First-principles data

| compound | space group | case | method | binding energy with respect to the top of the valence band [eV] | BE shift [eV] | initial-state BE shift [eV] | screening correction to the initial-state core-level shift [eV] |
|---|---|---|---|---|---|---|---|
| Ruddlesden–Popper Sr3Ti2O7 | I4/mmm | Ti 2p core level, reference: titanium, in space group 194 | r²SCAN | 455.31 | 1.51 | -0.33 | 1.84 |
| NiO | Fm-3m | Ni 2p core level, reference: NiAl, in space group 221 | r²SCAN | 853.09 | 0.29 | -0.76 | 1.05 |